Y2CH2 [I-4m2]
functional: vdW-DF-cx
cell volume: 212.3 Å³
number of formula units Z: 2
volume per atom: 21.23 Å³

La4Te2SeS [P2/m]
functional: r2SCAN+rVV10
cell volume: 241.0 Å³
number of formula units Z: 1

Pt2TeSe6 [P-31m]
functional: optB88-vdW
remark: doubtful: it relaxed to a cell whose proportions differ from the given one's by over 8%
unit-cell volume: 217.0 Å³
number of atoms in the cell: 9
volume per atom: 24.11 Å³

YMn3Zn9 [C2/m]
functional: r²SCAN
remark: not the ground state; doubtful
unit cell volume (26 atoms): 408.2 Å³

Cs4Fe5O10 [C2]
functional: r2SCAN+U
volume of the conventional unit cell (38 atoms): 712.1 Å³

V2CO [R-3m]
functional: PET-OMat-S (machine-learned potential)
unit cell volume (hexagonal axes): 119.5 Å³
number of formula units Z: 3

MgCuAl [Imma]
functional: r2SCAN-L
cell volume: 185.5 Å³
number of atoms in the cell: 12
volume per atom: 15.45 Å³

Sc3Cu [Immm]
functional: r2SCAN+D3(BJ)
conventional cell volume: 162.5 Å³
number of atoms in the cell: 8